At the r²SCAN level, Ni2LaSi2 (space group I4/mmm, No. 139) shows a hull distance of 0.0 meV/atom, an atomisation energy per atom of 5.29 eV/atom, an electronic density of states at the Fermi level N(EF) of 0.71 per eV per atom, a band-structure Sommerfeld coefficient γ_band of 8.40 mJ/(mol K²) and a ρ of 6.37 g/cm3. According to r²SCAN, Ba3O2F (space group Immm) has a hull distance of 84 meV/atom, an atomisation energy per atom of 4.92 eV/atom, an electronic density of states at the Fermi level N(EF) of 0.26 per eV per atom, a band-structure Sommerfeld coefficient γ_band of 3.60 mJ/(mol K²) and a ρ of 6.06 g/cm3. At the r²SCAN level, Ba2CdB2O6 (space group C2/m, No. 12) shows a vib. entropy (50 K) of 24 J/(mol K), a vib. entropy (100 K) of 78 J/(mol K), a vib. entropy (200 K) of 173 J/(mol K), a vib. entropy (298 K) of 244 J/(mol K), a vib. entropy (600 K) of 397 J/(mol K) and a vib. entropy (1000 K) of 526 J/(mol K). According to r²SCAN, eta-Cr3Nb3C has a vib. entropy (50 K) of 6.3 J/(mol K), a vib. entropy (100 K) of 37.8 J/(mol K), a vib. entropy (200 K) of 109.2 J/(mol K), a vib. entropy (298 K) of 165.2 J/(mol K), a vib. entropy (600 K) of 276.5 J/(mol K) and a vib. entropy (1000 K) of 363.3 J/(mol K). According to PBEsol+DMFT, Al4Co2Fe (space group I4/mmm, No. 139) has a Sommerfeld coefficient of 17.654 mJ/(mol K²). At the PBEsol+DMFT level, MoCrMg2N4 (space group P-3m1, No. 164) (superlattice with 2/2 periodicity) shows a Sommerfeld coefficient of 1.800 mJ/(mol K²). At the PET-MAD, harmonic, on a structure that the potential relaxed and DFT didn't level, Mg2SrGe (space group Cmcm, No. 63) shows an upper-to-lower edge frequency ratio of the lowest phonon band gap (machine-learning potential, 1 if no gap) of 1.07, an EZP (ML potential) of 29.1 meV/atom and a vibrational entropy at 298 K from a machine-learning potential of 139.2 J/(mol K). According to r2SCAN+rVV10, harmonic, at constant volume, TaPdBaKO6 (space group F-43m, No. 216) has a constant-volume heat capacity at 298 K (r2SCAN, harmonic approximation) of 199 J/(mol K). According to r2SCAN+rVV10, Tl2Cs2Sb (space group C2/c, No. 15) has a hull distance of 33 meV/atom, an atomisation energy per atom of 2.17 eV/atom, an electronic density of states at the Fermi level N(EF) of 0.07 per eV per atom, a band-structure Sommerfeld coefficient γ_band of 0.80 mJ/(mol K²), a ρ of 6.30 g/cm3 and a heat of formation with spin-orbit effects included of -0.373 eV/atom. According to r2SCAN+rVV10, melt-quenched amorphous (Ta2O5)0.378(TiO2)0.425(La2O3)0.197 (remark: a learned potential made the glass) has a S_vib(300 K) of 2.50 k_B per atom and a zero-point energy of 68.4 meV/atom. According to r²SCAN, Au3AgCa4 (space group I4/mmm, No. 139) has a hull distance of 35 meV/atom, an atomisation energy per atom of 3.37 eV/atom, an electronic density of states at the Fermi level N(EF) of 0.71 per eV per atom, a band-structure Sommerfeld coefficient γ_band of 13.28 mJ/(mol K²), a ρ of 7.51 g/cm3 and a heat of formation with spin-orbit effects included of -0.694 eV/atom. At the PBEsol+DMFT level, AuNiZrSi2 (space group I-4m2, No. 119) shows a Sommerfeld coefficient of 4.345 mJ/(mol K²). At the r2SCAN+rVV10 level, Tl3AsPo3 (space group R3m) shows a hull distance of 64 meV/atom, an atomisation energy per atom of 2.61 eV/atom, an electronic density of states at the Fermi level N(EF) of 0.04 per eV per atom, a band-structure Sommerfeld coefficient γ_band of 0.63 mJ/(mol K²), a ρ of 8.94 g/cm3 and a heat of formation with spin-orbit effects included of -0.060 eV/atom. At the r²SCAN level, IrHfGe (space group P-62m, No. 189) shows a hull distance of 15 meV/atom, an atomisation energy per atom of 6.67 eV/atom, an electronic density of states at the Fermi level N(EF) of 0.13 per eV per atom, a band-structure Sommerfeld coefficient γ_band of 0.96 mJ/(mol K²), a ρ of 14.46 g/cm3 and a heat of formation with spin-orbit effects included of -0.883 eV/atom. According to a learned potential, harmonic, on a structure that the potential relaxed and DFT didn't, Nb3Mo3SnGe (space group R3) has an upper-to-lower edge frequency ratio of the lowest phonon band gap (machine-learning potential, 1 if no gap) of 1, an EZP (ML potential) of 34.8 meV/atom and a vibrational entropy at 298 K from a machine-learning potential of 236.0 J/(mol K). According to r2SCAN, harmonic, B3 BeTe has an upper bound over lower bound of the lowest forbidden phonon frequency range (DFT-r2SCAN, 1 if there is none) of 2.56, a zero-point energy (ZPE) calculated with r2SCAN of 52.0 meV/atom and a r2SCAN vibrational entropy at 298 K of 52.6 J/(mol K). According to PBEsol+DMFT, Co6SiGe (space group Fm-3m, No. 225) has a Sommerfeld coefficient of 79.552 mJ/(mol K²). At the r2SCAN, harmonic, at constant volume level, gamma′-Ni3Ti (element: Ni) shows a constant-volume heat capacity at 298 K (r2SCAN, harmonic approximation) of 91.2 J/(mol K). Measurements on Ni3Ti (P63/mmc) find a heat capacity of 93.5 J/(mol K) (298 K). According to r²SCAN, In3Pd2Ca2 (space group C2/m, No. 12) has a hull distance of 35 meV/atom, an atomisation energy per atom of 3.50 eV/atom, an electronic density of states at the Fermi level N(EF) of 0.38 per eV per atom, a band-structure Sommerfeld coefficient γ_band of 6.23 mJ/(mol K²) and a ρ of 6.60 g/cm3. At the r²SCAN level, PtInGe (space group P4/nmm) shows a hull distance of 24 meV/atom, an atomisation energy per atom of 4.44 eV/atom, an electronic density of states at the Fermi level N(EF) of 0.33 per eV per atom, a band-structure Sommerfeld coefficient γ_band of 2.31 mJ/(mol K²), a ρ of 10.62 g/cm3 and a heat of formation with spin-orbit effects included of -0.436 eV/atom. According to PET-OMAD-S (machine-learned potential), WV (space group Cmme, No. 67) has a lowest Γ-point phonon frequency excluding acoustic modes (imaginary reported as negative) of 97.88 cm⁻¹, a directionally averaged linear coefficient of thermal expansion (CTE) at 300 K of 6.481 10⁻⁶/K, a Grüneisen coefficient at a temperature of 300 K of 1.672, a CP(T = 300 K) of 46.92 J/(mol K) and a S(298.15 K) of 59.64 J/(mol K). According to PBEsol+DMFT, Co4Cr (space group I4/m, No. 87) has a Sommerfeld coefficient of 40.990 mJ/(mol K²). At the r2SCAN+U+rVV10 level, CoCu2Cl5 (space group Cm, No. 8) shows a hull distance of 97 meV/atom, an electronic density of states at the Fermi level N(EF) of 0.03 per eV per atom, a band-structure Sommerfeld coefficient γ_band of 0.56 mJ/(mol K²) and a ρ of 3.49 g/cm3. According to r²SCAN, SnPtZr6 (space group Pm-3, No. 200) has a hull distance of 22 meV/atom, an atomisation energy per atom of 5.89 eV/atom, an electronic density of states at the Fermi level N(EF) of 1.08 per eV per atom, a band-structure Sommerfeld coefficient γ_band of 20.40 mJ/(mol K²), a ρ of 8.47 g/cm3 and a heat of formation with spin-orbit effects included of -0.508 eV/atom.